Computed values

According to r²SCAN, rhombohedral SrPtF₆ (space group R-3m) has a hole mass (in the ab plane) of 7.0 m_e and a hole mass (along c) of 17 m_e.